Compound  Space group  Theory  Result
silver tin telluride (Ag₂Sn₃Te₄)  C2/m  r²SCAN+rVV10  cell volume V (18 atoms) 520.4 Å³; volume per atom 28.91 Å³
calcium chromium rhenium oxide (Ca₄Cr₆ReO₁₆)  C2  PBE+U  volume of the conventional unit cell 874.3 Å³; number of atoms in the cell 54; volume per atom 16.19 Å³
ZrAu5Ag2  I4/mmm  EAM (force field)  unit cell volume (Z = 2) 288.3 Å³
Ca-La-Ru-Cu compound CaLaRuCu  Amm2  MACE-MPA-0 (machine-learned potential)  conventional cell volume (Z = 2) 186.8 Å³
cubic perovskite CsCaF3  Pm-3m  r²SCAN+rVV10  volume of the unit cell (5 atoms) 90.50 Å³
MoN2  P-6m2  DFT (r2SCAN)  unit cell volume 28.45 Å³; number of atoms in the cell 3
Mg-Zr-Al compound MgZr₂Al  P4/mmm  DFT (r2SCAN)  unit-cell volume (Z = 1) 81.78 Å³
BaAgSn3  I4mm  HISS  unit-cell volume (10 atoms) 288.1 Å³